First-principles data

Calculations on hexagonal Ca3Al4Zn2 intermetallic in P-62m, no. 189 with SCAN+rVV10 yield a volume of the unit cell (Z = 1) of 192.3 Å³ and a volume per atom of 21.37 Å³.
With PET-MAD-S 1.6 (machine-learned potential), we obtain for cubic RhZnCu4 intermetallic in F-43m, no. 216 a conventional cell volume of 297.8 Å³ and a number of formula units Z of 4.
Calculations on orthorhombic Mn2Fe2PdNi11 intermetallic in Amm2, no. 38 with DFT-PBEsol yield a volume of the conventional unit cell (32 atoms) of 353.0 Å³ and a volume per atom of 11.03 Å³.
Calculations on cubic scandium aluminum nitride Sc3AlN in Pm-3m, no. 221 with DFT (LDA) yield a volume of the conventional unit cell of 80.93 Å³, a number of formula units Z of 1 and a volume per atom of 16.19 Å³.
Calculations on tetragonal zirconium titanium oxide ZrTiO4 in I41/a, no. 88 with DFT (r2SCAN) yield a unit-cell volume (24 atoms) of 258.0 Å³.
With r2SCAN+SOC, we obtain for monoclinic tantalum tungsten nitride TaWN2 in Pc, no. 7 a conventional cell volume (Z = 2) of 83.74 Å³ and a volume per atom of 10.47 Å³.
Calculations on monoclinic magnesium zinc mercury oxide Mg3Zn2HgO6 in C2, no. 5 with DFT-PBEsol yield a unit cell volume of 302.7 Å³ and a number of formula units Z of 2.
With PET-OMAD-S (machine-learned potential), we obtain for ThCr2Si2-type BaPd2As2 a unit cell volume of 206.4 Å³ and a number of atoms in the cell of 10.
Calculations on rhombohedral Ru4SiGe3 in R3, no. 146 with DFT-PBE yield a unit cell volume (hexagonal axes) of 343.2 Å³ and a number of formula units Z of 3.
Calculations on monoclinic SnGe3SeSTe2 in Pm, no. 6 with PET-OMat-S (machine-learned potential) yield a unit-cell volume of 216.7 Å³ and a number of formula units Z of 1.
With r2SCAN+D4, we obtain for CNSeI in Pnma a volume of the unit cell (16 atoms) of 423.0 Å³ and a volume per atom of 26.44 Å³.
Calculations on orthorhombic titanium germanide TiGe in Cmcm, no. 63 with r2SCAN+rVV10 yield a volume of the conventional unit cell of 126.6 Å³ and a number of atoms in the cell of 8.